cubic NiAl(110) on top of hexagonal BeO(10-10) by r²SCAN+rVV10 with HSE06 band edges (remark: this method failed a lab check: a barrier's change between two metals on one substrate) -> φBn 5.08 eV, φBp 4.52 eV
Sn(100) on a LiCl(110) substrate by r²SCAN+rVV10 with HSE06 band edges -> φBn 4.06 eV
YB12 on Ge(111) by r²SCAN with HSE06 band edges (remark: this method failed its lab check) -> φBn 0.48 eV, φBp 0.18 eV
Imm2 Cu2SnTe3(121) on P63/mmc BaNiO3(10-10) by r²SCAN+rVV10 with HSE06 band edges (remark: this method failed a lab check: a barrier's change between two metals on one substrate) -> φBn 0.53 eV, φBp 2.66 eV
amorphous Si0.7Zr0.3O2 on a monolayer WS2 substrate by r²SCAN with hybrid band edges (remark: a learned potential made the glass; this method failed its lab check) -> conduction band discontinuity ΔEc (positive if higher in the insulator) 2.302 eV, valence band discontinuity ΔEv (positive if higher in the semiconductor) 3.799 eV
RuAl(110) on an AlF3(10−10) substrate by r²SCAN+rVV10 with HSE06 band edges -> φBn 4.03 eV
Ge(110)–Pd2Ga interface by r²SCAN with HSE06 band edges (remark: this method failed its lab check) -> φBn 0.62 eV, φBp 0.03 eV
TiAl(101) on a ZnO(11−20) substrate by r²SCAN+rVV10 with HSE06 band edges -> φBn -0.13 eV
hexagonal MoC(10-10) on top of defect chalcopyrite ZnIn2Te4(100) by r²SCAN+rVV10 with HSE06 band edges (remark: this method failed a lab check: a barrier's change between two metals on one substrate) -> φBn 0.63 eV, φBp 0.82 eV
monolayer SnS on 1T-TaS2 by r²SCAN+rVV10 with HSE06 band edges (remark: this method failed a lab check: a barrier's change between two contacts, against spectra) -> φBn 1.80 eV, φBp 0.337 eV
Rh(111) on Li2CO3(001) (zabuyelite structure) by r²SCAN+rVV10 with HSE06 band edges -> φBn 4.16 eV
LaC2 on 4H-SiC(000-1) by r²SCAN with HSE06 band edges (remark: this method failed its lab check) -> φBn 2.04 eV, φBp 1.09 eV
BAs(001)–Zr3Cu4Si2 interface by r²SCAN with HSE06 band edges (remark: this method failed its lab check) -> φBn 1.04 eV, φBp 0.72 eV
cubic ZrRu(110) on top of cubic CaO(100) by r²SCAN+rVV10 with HSE06 band edges (remark: this method failed a lab check: a barrier's change between two metals on one substrate) -> φBn 1.45 eV, φBp 3.87 eV
cubic LuS(100) on top of tetragonal Ga2AsP(001) [zincblende (100)], fit 2 by r²SCAN+rVV10 with HSE06 band edges (remark: this method failed a lab check: a barrier's change between two metals on one substrate) -> φBn 0.843 eV, φBp 0.917 eV
tetragonal W5Si3(110) on top of cubic AlSb(110) by r²SCAN+rVV10 with HSE06 band edges (remark: this method failed a lab check: a barrier's change between two metals on one substrate) -> φBn 0.85 eV, φBp 0.70 eV
hexagonal Mg(0001) on top of trigonal Pd3P2S8(0001) by r²SCAN+rVV10 with HSE06 band edges (remark: this method failed a lab check: a barrier's change between two metals on one substrate) -> φBn 0.51 eV, φBp 2.01 eV
D03 LaMg3(111) on top of hexagonal WS2(0001) by r²SCAN+rVV10 with HSE06 band edges (remark: this method failed a lab check: a barrier's change between two metals on one substrate) -> φBn 0.428 eV, φBp 1.08 eV
face-centered cubic Ag(100) on top of tetragonal SnF4(001), fit 2 by r²SCAN+rVV10 with HSE06 band edges (remark: this method failed a lab check: a barrier's change between two metals on one substrate) -> φBn 0.0345 eV, φBp 5.51 eV
trigonal Co2AlSi2(01-11) on top of monoclinic Ga2O3(100) by r²SCAN+rVV10 with HSE06 band edges (remark: this method failed a lab check: a barrier's change between two metals on one substrate) -> φBn 0.0615 eV, φBp 4.11 eV
Au(111) on a LiTaO3(10−10) substrate by r²SCAN+rVV10 with HSE06 band edges -> φBn 2.39 eV
V3Si on Si(001), with segregated Y by r²SCAN with HSE06 band edges (remark: this method failed its lab check) -> φBn 0.32 eV, φBp 0.80 eV
P6/mmm TaB2(10-11) on Fm-3m MgO(100) by r²SCAN+rVV10 with HSE06 band edges (remark: this method failed a lab check: a barrier's change between two metals on one substrate) -> φBn 3.14 eV, φBp 3.56 eV
SiGe(001)–PtCoO2 interface by r²SCAN with HSE06 band edges (remark: this method failed its lab check) -> φBn 0.89 eV, φBp 0.14 eV
hexagonal AuSn(10-11) on top of cubic GaN(110), fit 2 by r²SCAN+rVV10 with HSE06 band edges (remark: this method failed a lab check: a barrier's change between two metals on one substrate) -> φBn 0.813 eV, φBp 2.19 eV
cubic TaIr3(111) on top of monoclinic Nb2O5(100) by r²SCAN+rVV10 with HSE06 band edges (remark: this method failed a lab check: a barrier's change between two metals on one substrate) -> φBn 0.869 eV, φBp 3.24 eV
Ta on CdZnTe2(110) by r²SCAN with HSE06 band edges (remark: this method failed a lab check: a barrier's change between two contacts on one III–V crystal; this method failed a lab check: a barrier's change between two nitrides or other such compounds on Si or Ge) -> φBn 0.39 eV, φBp 1.08 eV
diamond(111)–ErS interface by r²SCAN with HSE06 band edges (remark: this method failed its lab check; 4f levels left out) -> φBn 4.43 eV, φBp 0.87 eV
P4/mmm CoPt(100) on Fm-3m CeO2(110) by r²SCAN+rVV10 with HSE06 band edges (remark: this method failed a lab check: a barrier's change between two metals on one substrate) -> φBn 0.76 eV, φBp 2.71 eV
fcc Au(110) on top of cubic ZrO2(110) by r²SCAN+rVV10 with HSE06 band edges (remark: this method failed a lab check: a barrier's change between two metals on one substrate) -> φBn 2.12 eV, φBp 2.87 eV [measured: Au on ZrO2: Schottky barrier for electrons = 3.5 eV (ALD film on (100) Si, internal photoemission)]
Au(111) on a CdF2(111) substrate by r²SCAN+rVV10 with HSE06 band edges -> φBn 1.18 eV
Fm-3m TiC(100) on Fm-3m SrPo(100) by r²SCAN+rVV10 with HSE06 band edges (remark: this method failed a lab check: a barrier's change between two metals on one substrate) -> φBn 1.60 eV, φBp -0.11 eV